Computed values

triclinic ZnGa2TeSe3 in P1, triclinic, hole transport
functional: r2SCAN+SOC
S (300 K, doping 1e+18 cm⁻³): 434 uV/K
S (300 K, doping 1e+19 cm⁻³): 247 uV/K
S (300 K, doping 1e+20 cm⁻³): 107 uV/K
S (300 K, doping 1e+21 cm⁻³): 50 uV/K

hexagonal Sr4Ta2O9 in P63/m, hexagonal, electron carriers
functional: HSE06+SOC
S (300 K, doping 1e+18 cm⁻³): -462 uV/K
S (300 K, doping 1e+19 cm⁻³): -268 uV/K
S (300 K, doping 1e+20 cm⁻³): -104 uV/K
S (300 K, doping 1e+21 cm⁻³): -28 uV/K

trigonal YBiTeO6 in P-31c, trigonal, electron carriers
functional: r2SCAN+SOC
S (300 K, doping 1e+18 cm⁻³): -456 uV/K
S (300 K, doping 1e+19 cm⁻³): -268 uV/K
S (300 K, doping 1e+20 cm⁻³): -146 uV/K
S (300 K, doping 1e+21 cm⁻³): -73 uV/K

Mg2HgZnS4 in I-42m, holes
functional: HSE06+SOC
S (300 K, doping 1e+18 cm⁻³): 603 uV/K
S (300 K, doping 1e+19 cm⁻³): 407 uV/K
S (300 K, doping 1e+20 cm⁻³): 226 uV/K
S (300 K, doping 1e+21 cm⁻³): 91 uV/K